Calculated properties

- KTlBr$_4$(011) slab [Pnna]: r²SCAN+rVV10 surface energy per unit area 0.17 J m-2
- Nb$_2$PdSn$_2$ [Imma]: r2SCAN formation enthalpy -0.27 eV/atom